At the DFT-HSE06 level, tetragonal Ba1 Si1 Sr1 (space group P4/nmm) shows a calculated band gap of 0.28 eV. At the DFT-HSE06 level, monoclinic Bi1 S3 Sc1 (space group P21/m) shows a calculated band gap of 1.89 eV. At the DFT-r2SCAN level, cubic V (space group Im-3m) shows a calculated band gap of 0.00 eV. As measured, it has a band gap of 0 eV (a metal, no gap). At the DFT-HSE06 level, cubic Cu2 O4 Zn1 (space group Fd-3m) shows a calculated band gap of 1.48 eV. At the DFT-HSE06 level, CaMn(PO4)2 (space group P-3) shows a calculated band gap of 3.26 eV. At the DFT-HSE06 level, defect chalcopyrite ZnGa2Te4 (space group I-4) shows a calculated band gap of 1.89 eV. Experimentally, it has a band gap of 1.35 eV (defect chalcopyrite, 298 K). At the DFT-HSE06 level, tetragonal Cs4 I2 O1 (space group I4/mmm) shows a calculated band gap of 2.03 eV. At the DFT-HSE06 level, monoclinic Br8 Mn2 Tl3 (space group C2/m) shows a calculated band gap of 0.00 eV.